Computed values

According to GGA-PBEsol, RbK₂Ag₃Sb₂ (space group R3̄m) has a volume of 30.5 Å³/atom.